Simulation summary

r²SCAN+U run on Fr2NaCeI6 (space group Fm-3m) finished: sizes of spin moments (with spin-orbit coupling, Ce) = 1.02 μB, net spin moment (with spin-orbit coupling) = 0.99 μB per formula unit
r2SCAN run on Ga5Co6Ta (space group Cmmm) finished: sizes of spin moments (with spin-orbit coupling, Co) = 0.96 μB
r²SCAN+rVV10 run on KIrCl6 (space group F-43m) finished: sizes of spin moments (with spin-orbit coupling, Ir) = 0.72 μB, net spin moment (with spin-orbit coupling) = 1.57 μB per formula unit
r²SCAN+rVV10 run on CsCe2CuTeSe3 (space group Cmcm) finished: sizes of spin moments (with spin-orbit coupling, Ce) = 1.01 μB
r²SCAN+U run on CsLiUI6 (space group P-31c) finished: sizes of spin moments (with spin-orbit coupling, U) = 1.98 μB
r2SCAN run on PaY3Li4Se8 (space group R-3m) finished: sizes of spin moments (with spin-orbit coupling, Pa) = 1.10 μB
r2SCAN run on TiPuNa2Se4 (space group P2/m) finished: sizes of spin moments (with spin-orbit coupling, Pu) = 4.43 μB, sizes of spin moments (with spin-orbit coupling, Ti) = 1.08 μB, net spin moment (with spin-orbit coupling) = 5.84 μB per formula unit
r²SCAN+rVV10 run on NpSrLi2Cl8 (space group P2/m) finished: sizes of spin moments (with spin-orbit coupling, Np) = 2.70 μB, net spin moment (with spin-orbit coupling) = 2.88 μB per formula unit
r2SCAN run on Mn5Ta4Sc (space group P4/mmm) finished: sizes of spin moments (with spin-orbit coupling, Sc) = 0.44 μB, net spin moment (with spin-orbit coupling) = 5.13 μB per formula unit
r2SCAN run on SnCoCeH2 (space group P63/mmc) finished: sizes of spin moments (with spin-orbit coupling, Ce) = 0.78 μB, sizes of spin moments (with spin-orbit coupling, Co) = 0.48 μB
r²SCAN+rVV10 run on Tl2PaI2Br4 (space group C2/m) finished: sizes of spin moments (with spin-orbit coupling, Pa) = 0.89 μB, net spin moment (with spin-orbit coupling) = 0.94 μB per formula unit
r2SCAN run on NiRh2Pt6 (space group C2/m) finished: sizes of spin moments (with spin-orbit coupling, Ni) = 1.06 μB, sizes of spin moments (with spin-orbit coupling, Rh) = 0.81 μB, sizes of spin moments (with spin-orbit coupling, Pt) = 0.31 μB, net spin moment (with spin-orbit coupling) = 4.37 μB per formula unit
r2SCAN run on Sn3Pd12Cr (space group P4/mmm) finished: sizes of spin moments (with spin-orbit coupling, Cr) = 3.36 μB
r²SCAN+rVV10 run on BiBa4SbN (space group I4mm) finished: sizes of spin moments (with spin-orbit coupling, N) = 0.64 μB, net spin moment (with spin-orbit coupling) = 0.68 μB per formula unit
r2SCAN run on TaCuSr2O6 (space group Fm-3m) finished: sizes of spin moments (with spin-orbit coupling, Cu) = 1.03 μB
r2SCAN run on Ir5Ni (space group Pmmn) finished: sizes of spin moments (with spin-orbit coupling, Ni) = 0.28 μB
r2SCAN run on PuLiSe2 (space group R-3m) finished: sizes of spin moments (with spin-orbit coupling, Pu) = 4.64 μB, net spin moment (with spin-orbit coupling) = 4.85 μB per formula unit
r2SCAN run on Pt6Ni2Ta (space group C2/m) finished: sizes of spin moments (with spin-orbit coupling, Ni) = 0.00 μB
r²SCAN+rVV10 run on Hg2CeKBr8 (space group P-1) finished: sizes of spin moments (with spin-orbit coupling, Ce) = 1.00 μB, net spin moment (with spin-orbit coupling) = 0.99 μB per formula unit
r2SCAN run on AuCoMn4N2 (space group P-6m2) finished: sizes of spin moments (with spin-orbit coupling, Co) = 1.72 μB
r²SCAN+U run on MnCaTeO6 (space group P312) finished: sizes of spin moments (with spin-orbit coupling, Mn) = 2.61 μB
r2SCAN run on Ir3Co (space group Pmmn) finished: sizes of spin moments (with spin-orbit coupling, Co) = 2.07 μB, sizes of spin moments (with spin-orbit coupling, Ir) = 0.33 μB, net spin moment (with spin-orbit coupling) = 2.92 μB per formula unit
r²SCAN+U run on Nb2MnRa3O9 (space group P-3m1) finished: sizes of spin moments (with spin-orbit coupling, Mn) = 4.28 μB
r²SCAN+U run on UAgKCl6 (space group P-31c) finished: sizes of spin moments (with spin-orbit coupling, U) = 1.78 μB, net spin moment (with spin-orbit coupling) = 1.90 μB per formula unit
r2SCAN run on Ir3Ni2Co (space group C2/m) finished: sizes of spin moments (with spin-orbit coupling, Co) = 2.09 μB, sizes of spin moments (with spin-orbit coupling, Ni) = 0.79 μB, sizes of spin moments (with spin-orbit coupling, Ir) = 0.37 μB, net spin moment (with spin-orbit coupling) = 4.55 μB per formula unit
r²SCAN+U run on Rb2Pu3O8(TeO3)2 (space group P-1) finished: sizes of spin moments (with spin-orbit coupling, Pu) = 1.55 μB, net spin moment (with spin-orbit coupling) = 5.60 μB per formula unit
r2SCAN run on PtRhFe6 (space group P4/mmm) finished: sizes of spin moments (with spin-orbit coupling, Rh) = 1.01 μB, sizes of spin moments (with spin-orbit coupling, Pt) = 0.59 μB, net spin moment (with spin-orbit coupling) = 19.03 μB per formula unit
r²SCAN+U+rVV10 run on CoK2I3Br (space group P21/m) finished: sizes of spin moments (with spin-orbit coupling, Co) = 2.55 μB
r²SCAN+U run on ULi2KBr6 (space group C2/c) finished: sizes of spin moments (with spin-orbit coupling, U) = 2.67 μB, net spin moment (with spin-orbit coupling) = 2.90 μB per formula unit
r²SCAN+rVV10 run on PuTlNa2Cl6 (space group R3) finished: sizes of spin moments (with spin-orbit coupling, Pu) = 4.55 μB, net spin moment (with spin-orbit coupling) = 4.85 μB per formula unit
r2SCAN run on Sn4InCo (space group C2/c) finished: sizes of spin moments (with spin-orbit coupling, Co) = 0.90 μB, net spin moment (with spin-orbit coupling) = 0.78 μB per formula unit
r²SCAN+rVV10 run on HgEuKSe3 (space group Cmcm) finished: sizes of spin moments (with spin-orbit coupling, Eu) = 6.43 μB